Computed values

crystal, space group, theory, result
V2CO2, I-4m2, PBE+D3(BJ), unit-cell edge length a 3.096 Å; lattice constant c 12.42 Å; mass density 4.069 g/cm3; nearest-neighbor distance averaged over all atoms 1.817 Å; mean interlayer d-spacing 6.212 Å
Ta2NbN3, P-6m2, DFT (PBEsol), mean atomic volume 10.6 Å³/atom